Computed values

At the r2SCAN+rVV10 level, CuKCs₄O₂S (space group P4/mmm) shows an electron DOS mass mde of 0.73 mₑ, an effective density of states at the conduction band edge at 300 K of 1.6e+19 cm⁻³, an energy separation between the two lowest conduction bands of 0.99 eV, a mh of 2.7 mₑ, a valence-band density-of-states effective mass of 8.7 mₑ and a valence-band effective DOS at 300 K of 6.4e+20 cm⁻³. According to PBEsol+DMFT at 600 K with a fixed double counting, paramagnetic, IrCo₈ (space group I4/mmm) has a calculated paramagnetic-phase band gap from dynamical mean-field theory of 0.0 eV, a DMFT mass enhancement of 2.06, a linear specific-heat coefficient γ (DMFT, per f.u.) of 98.6 mJ/(mol K²), a largest equal-time local moment ⟨m_z²⟩^(1/2) from dynamical mean-field theory (DMFT) of 1.62 μB and a largest long-time local moment (z component, paramagnetic DMFT) of 0.70 μB. According to r2SCAN+rVV10, ZnB₂F₈ (space group C2/m) has an electron DOS mass mde of 0.82 mₑ, an effective density of states at the conduction band edge at 300 K of 1.8e+19 cm⁻³, an energy separation between the two lowest conduction bands of 4.47 eV, a mh of 13 mₑ, a valence-band density-of-states effective mass of 18 mₑ and a valence-band effective DOS at 300 K of 1.9e+21 cm⁻³. According to r2SCAN, SnAl₂Ni₈ (space group C2/m) has a L* value of 81, a CIELAB a* of -1, a CIE b* of 9 and a colour coordinate C* (CIELAB) of 9. According to r2SCAN, Cr₂SiO₅ (space group I4₁/amd) has a total magnetic moment per atom of 0.0 μB/atom. At the r2SCAN level, MoSc₆O₁₂ (space group R-3) (remark: without LO-TO splitting) shows a highest Γ-point phonon frequency of 805 cm-1. At the r2SCAN level, a (010)-oriented surface of Fe₄ScSi₂ (space group Pnnm) (Fe-terminated, with Fe and Si beneath) shows a work function Φ of 4.2 eV. According to r2SCAN, CoMg₂ (space group I4/mcm) has a σ_abs/V for a small spherical nanoparticle in water at λ = 400–700 nm of 15 μm²/μm³ and a σ_abs/V for a small spherical nanoparticle in water at λ = 700–1350 nm of 7.6 μm²/μm³. At the r2SCAN level, PdNiLa₃ (space group C2/m) shows a formation energy relative to the convex hull of 29 meV/atom, an atomization energy per atom of 4.54 eV per atom and a ρ of 7.07 g cm⁻³. At the r2SCAN+rVV10 level, IZO glass (Zn:In = 54:46) (remark: a learned potential made the glass; this method failed its lab check; its conductivities tend to be low) shows a vibrational thermal conductivity at 600 K in the Allen–Feldman model of 0.863 W m⁻¹ K⁻¹. According to r2SCAN and r2SCAN+rVV10, In₂Te₅(I) has a maximum polar LO phonon wavenumber of 204 cm-1. At the r2SCAN level, SnGe(PO4)2 (space group C2/m) shows a mean Sn Bader volume of 20.2 Å³, a mean Ge Bader volume of 5.7 Å³, a mean P Bader volume of 2.8 Å³ and a mean O Bader volume of 14.3 Å³.